Simulation summary

compound & symmetry & system & method & reflectance R at λ = 589 nm [%] & 589 nm refractive index & k (589 nm) & 193 nm refractive index & k (193 nm) \\
\hline
AuPb₃Pd₁₂ & P4/mmm & - & r²SCAN+rVV10 & 63.89 & 3.048 & 4.168 & 1.209 & 1.676 \\
cubic CoLaO₃ & - & - & PBEsol & 27.04 & 1.508 & 1.406 & 1.914 & 1.463 \\
Cr4Mo3 & C2/m & +0.75% biaxial strain in the (001) plane & PBEsol & 63.41 & 3.754 & 4.294 & 0.829 & 2.647 \\
cubic Al₃Ti & - & under biaxial strain of -0.75% in the (001) plane & PBEsol & 51.16 & 3.248 & 2.925 & 0.758 & 3.122 \\